DFT results

Crystal & Symmetry & Case & Theory & Remark & Result \\
\hline
P3121 GeO2(10-11) on I4/mmm Na2HgO2(001) & - & - & r2SCAN+rVV10 & - & work of interfacial separation 1.09 J/m²; shortest interfacial contact distance 1.71 Å; interface dipole (ID) 3.71 eV \\
Ti-Al-Sn compound Ti$_{4}$AlSn & C2/m & - & r2SCAN & - & ħω_p 3.43 eV; v$_{F}$,rms 3.77 ×10⁵ m/s; ρλ 17.1 ×10⁻¹⁶ Ω m²; minimum plasma energy ħω_p 1.85 eV; highest plasma frequency ω$_{p}$ in any direction 4.99 eV; resistivity–mean free path product along the best axis 9.00 ×10⁻¹⁶ Ω m² \\
CsGeSbBr$_{6}$ & P312 & - & PBEsol & without LO-TO splitting & highest Γ-point phonon frequency 192 cm⁻¹ \\
Cs$_{3}$Al$_{2}$Sb$_{3}$ (cesium aluminum antimonide) & P2$_{1}$/m & Cr$_{\mathrm{Al}}$ defect & r2SCAN+rVV10 with HSE06 band edges & further charges may be stable & (+/0) charge transition level above the VBM 0.43 eV; (+/0) charge transition level below the CBM 0.83 eV; (0/-) charge transition level above the VBM 0.73 eV; (0/-) charge transition level below the CBM 0.53 eV \\
Sr2AlNbO6 & Fm-3m & - & PBE0 & - & computed smallest direct gap 5.244 eV \\
C20H17NO & P-1 & - & r2SCAN+rVV10 & - & 2p orbital population per N atom (occupied states) 3.6; occupied N 2p band center relative to the valence band maximum -3.20 eV \\
SrCaCuO$_{3}$ (strontium calcium copper oxide) & C2/m & - & r2SCAN & - & modulus of rigidity (G) 64.7 GPa; Young's modulus (Y) 164 GPa; Poisson's ratio 0.26; calculated density 4.93 g/cm^3; bulk modulus of elasticity 113 GPa; universal anisotropy index (5G_V/G$_{R}$ + K$_{V}$/K$_{R}$ − 6) 0.54 \\
Ca-Ag-Zn compound CaAg$_{2}$Zn$_{4}$ & I4/mmm & - & r2SCAN & - & nearest-neighbour Zn–Zn distance 2.52 Å; nearest-neighbour Ag–Ag distance 2.68 Å; nearest-neighbour Ca–Zn distance 2.98 Å \\